Simulation summary

- BaIn (I4/mmm, no. 139): r2SCAN interband ε2 (0.5 eV) 35, interband ε2 (0.75 eV) 29, interband ε2 (1 eV) 20, interband ε2 (1.25 eV) 25, interband ε2 (1.5 eV) 24, interband ε2 (2 eV) 12
- Sr$_{3}$Ag$_{2}$Sn (Cmmm, no. 65): r2SCAN interband ε2 (3 eV) 7.2, interband ε2 (5 eV) 4.0